## Mg2Cd2Te3Se [C2]
PBE+D3 results
unit cell volume (16 atoms): 520.8 Å³
volume per atom: 32.55 Å³